Within DFT (r2SCAN), ZnBeS<sub>2</sub> (P-4m2, tetragonal) is found to have a unit-cell volume of 67.56 Å³ and a number of atoms in the cell of 4.
B2 WMo was studied in DFT (PBE), where its volume of the conventional unit cell (2 atoms) equals 31.92 Å³ and its volume per atom equals 15.96 Å³.
Within DFT (PBE), TmEr<sub>2</sub>Mn<sub>13</sub>B<sub>2</sub> (Cmmm, orthorhombic) is found to have a volume of the unit cell (Z = 2) of 478.1 Å³.
Within DFT (PBEsol), NaLi<sub>2</sub>Rh<sub>3</sub>S<sub>6</sub> (R-3, rhombohedral) is found to have a volume of the unit cell (hexagonal axes, 36 atoms) of 583.6 Å³.
barium telluride (BaTe) (Pm-3m, cubic) was studied in PET-MAD-S 1.6 (machine-learned potential), where its unit cell volume (2 atoms) equals 75.86 Å³.
Nb<sub>2</sub>O<sub>2</sub>Cl<sub>3</sub>F (C2, monoclinic) was studied in r2SCAN+rVV10, where its cell volume equals 606.4 Å³ and its number of atoms in the cell equals 32.
MoRu<sub>3</sub> (P6<sub>3</sub>/mmc, hexagonal) was studied in DFT (PBEsol), where its unit cell volume (8 atoms) equals 110.2 Å³ and its volume per atom equals 13.78 Å³.
Within hybrid DFT (HSE06), CsLu(SeO<sub>3</sub>)I<sub>2</sub> (P2<sub>1</sub>/m, monoclinic) is found to have a unit cell volume of 466.2 Å³ and a number of formula units Z of 2.
orthorhombic lithium magnesium nitride was studied in PET-OMAD-S (machine-learned potential), where its cell volume V (12 atoms) equals 124.6 Å³ and its volume per atom equals 10.38 Å³.
Within MS-B86bl, CrCu<sub>3</sub>As<sub>2</sub> (P-4m2, tetragonal) is found to have a volume of the unit cell (6 atoms) of 84.55 Å³.
Within GFN1-xTB (tight binding), Zr<sub>2</sub>WS<sub>2</sub>Se<sub>4</sub> (P3m1, trigonal) (remark: doubtful: it relaxed to a cell whose proportions differ from the given one's by over 8%) is found to have a unit cell volume of 195.3 Å³ and a number of formula units Z of 1.
Within hybrid DFT (HSE06), Zn3TeS2 (Cc) is found to have a unit cell volume of 544.1 Å³, a number of formula units Z of 4 and a volume per atom of 22.67 Å³.
Y<sub>3</sub>Zn<sub>2</sub>Ga (P-3m1, trigonal) was studied in r2SCAN+SOC, where its unit cell volume (Z = 1) equals 136.2 Å³ and its volume per atom equals 22.70 Å³.
La<sub>3</sub>Au<sub>3</sub>Bi<sub>2</sub>SbH<sub>3</sub> (R3, rhombohedral) was studied in PBEsol+D3, where its unit cell volume (hexagonal axes) equals 741.7 Å³ and its number of atoms in the cell equals 36.
Rh<sub>3</sub>Pt<sub>6</sub>Zn<sub>2</sub>Cd (C2/m, monoclinic) was studied in hybrid DFT (HSE06), where its unit-cell volume (Z = 2) equals 352.1 Å³ and its volume per atom equals 14.67 Å³.
Within r2SCAN+U, CsFeCr<sub>2</sub>O<sub>8</sub> (C2/m, monoclinic) is found to have a unit cell volume (24 atoms) of 408.0 Å³.